{"compound": "ScZr5Ru4", "space_group": "P4/mmm, No. 123", "method": "DFT (r2SCAN)", "states at the Fermi level per eV per atom of its element (Sc 3d)": 0.84, "states at the Fermi level per eV per atom of its element (Zr 4d)": 0.42, "states at the Fermi level per eV per atom of its element (Ru 4d)": 0.21}
{"compound": "ordered TiPdCuIn0.5Al0.5", "space_group": "P-4m2, No. 115", "method": "DFT (r2SCAN)", "states at the Fermi level per eV per atom of its element (Ti 3d)": 1.21, "states at the Fermi level per eV per atom of its element (Pd 4d)": 0.19, "states at the Fermi level per eV per atom of its element (Cu 3d)": 0.16, "states at the Fermi level per eV per atom of its element (In 5s)": 0.013, "states at the Fermi level per eV per atom of its element (In 5p)": 0.19, "states at the Fermi level per eV per atom of its element (Al 3p)": 0.31}